First-principles data

r2SCAN with HSE06's shift run on a-Ge₄₂As₇Te₂₉Se₂₂ (remark: a learned potential made the glass) finished: refractive index at 1550 nm = 4.020
the study of a defect (r2SCAN, against HSE06's band edges) run on BiTa7O19 in P-6c2, interstitial Be finished: energy of formation of the defect with the Fermi energy at the gap centre, in the growth limit that favours it = -0.20 eV, midgap interstitial formation energy E_form relative to the elemental phase = -3.48 eV
DFT (r2SCAN) run on NaInTa(PO₄)₃ in #161 finished: number of electrons in occupied 5s states per In atom = 0.4, centre of gravity of the occupied In 5s states with respect to the top of the valence band = -6.97 eV, number of electrons in occupied 5p states per In atom = 0.8, centre of gravity of the occupied In 5p states with respect to the top of the valence band = -4.90 eV, number of electrons in occupied 5d states per Ta atom = 2.3, centre of gravity of the occupied Ta 5d states with respect to the top of the valence band = -4.90 eV
hybrid DFT (HSE06) run on Sr₄AuGa in #123 finished: N(E) within ~0.2 eV of EF = 0.624 states/eV per atom, GH = 9.64 GPa, E_Hill = 25.00 GPa, elastic stiffness coefficient c11 = 41.43 GPa, elastic stiffness coefficient c12 = 14.70 GPa, elastic stiffness coefficient c13 = 11.99 GPa
DFT (r2SCAN) run on ZnGa in #12 finished: lightness in the CIE L*a*b* color space = 92, CIE 1976 a* coordinate = -1, CIELAB yellow-blue coordinate b* = -2, CIELAB chroma = 2
DFT (r2SCAN) run on BaY₂Si₃O₁₀ in #11 finished: strongest IR peak position = 902 cm^-1, intensity of the strongest infrared line = 1866 km/mol, sum of IR intensities = 12441 km/mol, maximum polar LO phonon wavenumber = 1084 cm^-1
rev-vdW-DF2 run on PbS in #194 finished: net magnetic moment μ = 0.00 μ_B/atom
DFT (r2SCAN) run on TaZnAl₄ in #47 finished: average net Bader charge per Ta atom = -0.63 e, average net Bader charge per Zn atom = -1.08 e, average net Bader charge per Al atom = 0.43 e